tetragonal Sc2RuIn (P4/mmm, #123) | HSE06 hybrid DFT | unit cell volume 76.83 Å³ | number of atoms in the cell 4
Au3Ag2In2Sb3 (C2/m) | PET-OMat-S (machine-learned potential) | unit cell volume (Z = 2) 487.6 Å³
NaCl-type cesium iodide | PET-OMAD-S (machine-learned potential) | unit cell volume (8 atoms) 444.4 Å³ | volume per atom 55.55 Å³
Cu2AgAl3 (P4/mmm) | GGA-PBEsol | unit cell volume (6 atoms) 84.54 Å³ | volume per atom 14.09 Å³
orthorhombic LiAu4 (Immm, #71) | vdW-DF-cx | unit cell volume 168.0 Å³ | number of atoms in the cell 10 | volume per atom 16.80 Å³
tetragonal Nb2Co (I4/mcm, #140) | DFT-LDA | unit cell volume 178.8 Å³ | number of atoms in the cell 12
tetragonal Hf4CoPd (P4/mmm, #123) | GGA-PBEsol | unit cell volume (6 atoms) 107.6 Å³
CoAs (Pnma) | r2SCAN meta-GGA | unit cell volume 105.6 Å³ | number of atoms in the cell 8